Calculated properties

PBEsol+D3(BJ) gives Zn₂SSe (space group R3m) a cell volume V (hexagonal axes) of 241.5 Å³ and a number of formula units Z of 3.

hybrid DFT (HSE06) gives Hg4Te3S (space group P-4m2) a conventional cell volume of 262.8 Å³ and a number of formula units Z of 1.

DFT (r2SCAN) gives NaPb₃ (space group Pm3̄m) a unit-cell volume (4 atoms) of 117.2 Å³.

rVV10 gives VBr₂Cl (space group Ama2) a conventional cell volume (16 atoms) of 422.0 Å³ and a volume per atom of 26.37 Å³.

DFT-PBE predicts that wurtzite indium monoantimonide has a unit cell volume of 145.6 Å³, a number of formula units Z of 2 and a volume per atom of 36.39 Å³.

r2SCAN+U predicts that Ni₈MnO₉ (space group P3̄1m) has a volume of the conventional unit cell (Z = 1) of 167.9 Å³.

SevenNet-l3i5 (machine-learned potential) gives Ba₂NBr (space group R3̄m) a unit cell volume (hexagonal axes) of 363.9 Å³ and a number of atoms in the cell of 12.

DFT-PBEsol gives GeNb3C3Sn (space group Pmm2) a cell volume (Z = 1) of 131.7 Å³ and a volume per atom of 16.46 Å³.

DFT (r2SCAN) gives Fe₅GaGe₂ (space group I4/mmm) a volume of the unit cell (16 atoms) of 205.8 Å³ and a volume per atom of 12.86 Å³.

RPBE predicts that beta-HfB₂O₅ has a conventional cell volume (Z = 4) of 284.8 Å³.

DFT-PBEsol gives LaNiBN (space group P4/nmm) a conventional cell volume of 101.1 Å³, a number of atoms in the cell of 8 and a volume per atom of 12.63 Å³.

SevenNet-l3i5 (machine-learned potential) predicts that B1 rubidium chloride has a conventional cell volume of 299.1 Å³, a number of atoms in the cell of 8 and a volume per atom of 37.38 Å³.

r2SCAN-L predicts that NbAg4 (space group I4/m) has a cell volume V of 176.0 Å³ and a number of atoms in the cell of 10.

r2SCAN+U gives SrO2 (space group I4/mmm) a cell volume V (6 atoms) of 83.52 Å³ and a volume per atom of 13.92 Å³.

PET-OMat-S (machine-learned potential) gives ordered RbCdCl₁.₅I₁.₅ (space group P4̄m2) a conventional cell volume of 367.2 Å³, a number of atoms in the cell of 10 and a volume per atom of 36.72 Å³.

SCAN+rVV10 gives Ta5NbC3 (space group P31m) a volume of the unit cell of 122.6 Å³ and a number of formula units Z of 1.

PET-OMat-S (machine-learned potential) predicts that Sc2TiN3 (space group P-3m1) has a unit cell volume (6 atoms) of 64.60 Å³ and a volume per atom of 10.77 Å³.

DFT (r2SCAN) gives MgCr2Pd9 (space group I4/mmm) (remark: not the ground state) a unit cell volume of 714.5 Å³ and a number of formula units Z of 4.

PET-OMat-S (machine-learned potential) predicts that nickel(II) pyrovanadate (space group C2/c) (remark: not the ground state) has a unit cell volume (Z = 4) of 611.5 Å³.

PBE+D3(BJ) predicts that ordered Hf₀.₂Ti₀.₈Se₂ (space group P3̄m1) has a conventional cell volume of 318.1 Å³ and a number of atoms in the cell of 15.

HSE12s gives LaCu₃Al₂ (space group P6/mmm) a volume of the conventional unit cell (Z = 1) of 105.1 Å³.

SevenNet-0 (machine-learned potential) gives SnGeSi₁₄ (space group R3) a conventional cell volume (hexagonal axes) of 940.8 Å³ and a number of formula units Z of 3.

DFT (r2SCAN) gives K₂PdTeO₅ (space group P2₁/m) a cell volume V of 307.8 Å³ and a number of atoms in the cell of 18.

PET-MAD-S 1.6 (machine-learned potential) gives Zr₂Pt₆B (space group Fm3̄m) a unit-cell volume (Z = 4) of 565.9 Å³.

HSE06+D3(BJ) gives AlGa₃Sn₄Te₄ (space group Pm) a cell volume V of 369.5 Å³ and a number of formula units Z of 1.

PET-MAD-S 1.6 (machine-learned potential) gives BaAgCuAs₂ (space group P4/nmm) a cell volume of 213.3 Å³ and a number of formula units Z of 2.

r2SCAN+rVV10 gives BaMg(SeO₃)₂ (space group P2₁/c) a unit cell volume (40 atoms) of 634.4 Å³.

MACE-MPA-0 (machine-learned potential) gives scheelite-type bismuth orthoarsenate a unit cell volume of 317.0 Å³ and a number of formula units Z of 4.

DFT (r2SCAN) gives ThHf2N4 (space group Pnma) a cell volume of 369.9 Å³ and a number of atoms in the cell of 28.

DFT (r2SCAN) gives K₆PdSn₂ (space group R3̄m) a unit cell volume (hexagonal axes, Z = 3) of 1063 Å³.

r2SCAN0 predicts that caesium aluminate (space group Fd3̄m) has a unit-cell volume (Z = 8) of 527.7 Å³.

r2SCAN+rVV10 predicts that TiO2(B) (space group C2/m) has a cell volume V (24 atoms) of 283.9 Å³.